| formula | space group | method | remark | result |
|---|---|---|---|---|
| Y6Pd16Si7 | Fm-3m | DFT (r2SCAN) | - | unit-cell volume 1922 Å³; number of atoms in the cell 116; volume per atom 16.57 Å³ |
| Al5As3In2Sb4 | R3m | PET-OMAD-S+D3(BJ) (machine-learned potential) | - | unit cell volume (hexagonal axes) 1134 Å³; number of formula units Z 3 |
| F12Li2Ni3 | P2 | DFT (r2SCAN) | - | volume of the conventional unit cell 180.2 Å³; number of atoms in the cell 17 |
| H6K2LuRe | Fm-3m | r2SCAN+rVV10 | - | volume of the conventional unit cell 486.8 Å³; number of atoms in the cell 40 |
| Ge5La3 | R32 | DFT (r2SCAN) | - | volume of the unit cell (hexagonal axes, Z = 3) 596.9 Å³ |
| Cu2FeSe3 | P-6m2 | DFT (PBE) | not the ground state | unit cell volume 248.2 Å³; number of formula units Z 2; volume per atom 20.69 Å³ |
| Hg3Zn2Te5 | C2 | hybrid DFT (HSE06) | - | cell volume 652.1 Å³; number of atoms in the cell 20 |
| ordered AlAs0.75Sb0.25 | Amm2 | DFT-LDA | - | unit cell volume (16 atoms) 380.5 Å³ |
| MoSi8VW2 | P4/mmm | DFT-LDA | - | cell volume V (12 atoms) 156.0 Å³ |
| Cu2SSeTeZr | C2/m | PET-OMAD-S+D3(BJ) (machine-learned potential) | - | unit cell volume (24 atoms) 493.9 Å³ |
| antiperovskite Ca3OSn | - | DFT (r2SCAN) | - | cell volume (5 atoms) 111.8 Å³ |
| Mg5SSe4 | Immm | hybrid DFT (HSE06) | - | unit cell volume 396.4 Å³; number of atoms in the cell 20 |
| stannite Ag2S4SiZn | - | PET-OMAD-S (machine-learned potential) | - | unit-cell volume (Z = 2) 322.8 Å³ |
| AuBa2GaTe5 | Cmc21 | r2SCAN+rVV10 | - | unit cell volume (36 atoms) 1217 Å³ |
| Au5Mo | Amm2 | DFT (PBEsol) | - | conventional cell volume (Z = 2) 200.4 Å³ |
| LiInAlSbN4 | Pc | r2SCAN+rVV10 | - | cell volume V (Z = 2) 205.6 Å³ |